First-principles data

[r2SCAN+D3(BJ)] AsS₂ (P-3m1): cell volume (Z = 1) = 59.71 Å³